DFT results

1. Cd3As2 (cadmium arsenide) (No. 142): rVV10 unit-cell volume (160 atoms) 4366 Å³, volume per atom 27.29 Å³
2. Ca2Ir3Si (No. 166): PET-MAD-S 1.6 (machine-learned potential) unit-cell volume (hexagonal axes, Z = 3) 309.6 Å³, volume per atom 17.20 Å³
3. Ta3MnGa2C (No. 227): PBE unit-cell volume (Z = 16) 1580 Å³, volume per atom 14.11 Å³
4. La2RhIr (No. 38): r2SCAN unit-cell volume 190.1 Å³, number of atoms in the cell 8, volume per atom 23.76 Å³
5. CdSn3O4 (No. 99): r²SCAN+rVV10 unit-cell volume 268.2 Å³, number of formula units Z 2
6. SrLaCuFeO5 (No. 99): r²SCAN+U unit-cell volume (Z = 1) 118.3 Å³
7. MoS2 (R-3m): vdW-DF unit-cell volume (hexagonal axes, Z = 3) 179.1 Å³
8. RuCuAl3 (No. 107): PBEsol unit-cell volume 135.2 Å³, number of atoms in the cell 10
9. CsCl-type AuLi (Pm-3m): PBE unit-cell volume 30.57 Å³, number of atoms in the cell 2
10. C8H6Te2 (No. 14): r²SCAN+D3(BJ)-ATM unit-cell volume (32 atoms) 433.7 Å³
11. VWTaRu (No. 216): LDA unit-cell volume (16 atoms) 232.1 Å³
12. W4IrPt3 (Fmm2): PBEsol unit-cell volume (Z = 4) 478.7 Å³, volume per atom 14.96 Å³
13. Fe2PtNi3 (No. 123): PET-OMat-S (machine-learned potential) unit-cell volume (6 atoms) 72.29 Å³
14. rock-salt calcium selenide: SevenNet-0 (machine-learned potential) unit-cell volume 212.1 Å³, number of formula units Z 4, volume per atom 26.52 Å³
15. Ge2Al2O5 (P-3m1): rVV10 unit-cell volume 103.0 Å³, number of formula units Z 1, volume per atom 11.45 Å³
16. Al2BAs3 (No. 156): LDA unit-cell volume 116.1 Å³, number of atoms in the cell 6, volume per atom 19.34 Å³
17. Ag3Ge5P6 (No. 217): r2SCAN unit-cell volume 1112 Å³, number of atoms in the cell 56, volume per atom 19.85 Å³
18. NiAl2 (P-3m1): PBEsol unit-cell volume (3 atoms) 40.50 Å³
19. LiAlCr4S8 (No. 216): MACE-MPA-0 (machine-learned potential) unit-cell volume 1015 Å³, number of atoms in the cell 56
20. Al2O3 (aluminum oxide) (No. 148): r²SCAN+rVV10 unit-cell volume (hexagonal axes) 266.1 Å³, number of atoms in the cell 30
21. MgGeSe2 (No. 123): SCAN+rVV10 unit-cell volume (4 atoms) 84.21 Å³, volume per atom 21.05 Å³
22. MnNi3Al2 (P4/mmm): MACE-MPA-0 (machine-learned potential) unit-cell volume 73.39 Å³, number of formula units Z 1
23. C4H6Se2 (No. 14): HSE06+D3 unit-cell volume 647.0 Å³, number of formula units Z 4
24. ScHfIr4Si2 (No. 38): r2SCAN unit-cell volume (16 atoms) 244.6 Å³, volume per atom 15.29 Å³
25. VCo2Sn3 (No. 65): PBEsol unit-cell volume 210.8 Å³, number of formula units Z 2
26. ordered Cd0.2Zn0.8Se0.8S0.2 (No. 82): r2SCAN unit-cell volume 462.4 Å³, number of atoms in the cell 20, volume per atom 23.12 Å³
27. SrCdSeS (No. 160): HSE06+D3 unit-cell volume (hexagonal axes) 286.4 Å³, number of formula units Z 3
28. CaBiI (No. 139): r²SCAN+rVV10 unit-cell volume 387.8 Å³, number of atoms in the cell 12, volume per atom 32.32 Å³
29. NiTi2V2N3 (No. 143): r2SCAN unit-cell volume 719.3 Å³, number of atoms in the cell 72
30. Ga4AlAs2PSb2 (No. 8): PBE unit-cell volume 508.2 Å³, number of formula units Z 2
31. LaAl5 (No. 63): r2SCAN unit-cell volume (Z = 4) 490.1 Å³
32. L12 Pt3In: PET-OMat-S (machine-learned potential) unit-cell volume (Z = 1) 66.31 Å³, volume per atom 16.58 Å³